- RhSi (Pnma): r2SCAN meta-GGA shear modulus G 105 GPa, elastic modulus (E) 270 GPa
- Sr2Ag2SeSF2 (R3m): r2SCAN+rVV10 shear modulus G 28 GPa, elastic modulus (E) 73 GPa
- Ba₂SeO₅ (I4mm): r2SCAN+rVV10 shear modulus G 19 GPa, elastic modulus (E) 51 GPa
- Zr2AgAu2 (P4/mbm): r2SCAN meta-GGA shear modulus G 49.9 GPa, elastic modulus (E) 133 GPa, Poisson coefficient 0.34, crystal density 11.3 g/cm^3, bulk modulus under hydrostatic loading 137 GPa, universal anisotropy factor A_U 0.31
- Al₂K₃As₃ (P2₁/m): r2SCAN+rVV10 shear modulus G 10 GPa, elastic modulus (E) 25 GPa
- AuAgIrLa₂ (P4/nmm): r2SCAN meta-GGA shear modulus G 24.9 GPa, elastic modulus (E) 67.1 GPa, Poisson coefficient 0.35, crystal density 10.2 g/cm^3, bulk modulus under hydrostatic loading 73.0 GPa, universal anisotropy factor A_U 0.20
- AlNb₄ (Fmmm): r2SCAN meta-GGA shear modulus G 58.2 GPa, elastic modulus (E) 156 GPa, Poisson coefficient 0.34, crystal density 7.54 g/cm^3, bulk modulus under hydrostatic loading 165 GPa, universal anisotropy factor A_U 0.16
- NiU2O6 (P321): r2SCAN+U shear modulus G 59.7 GPa, elastic modulus (E) 158 GPa, Poisson coefficient 0.32, crystal density 8.78 g/cm^3, bulk modulus under hydrostatic loading 150 GPa, universal anisotropy factor A_U 0.58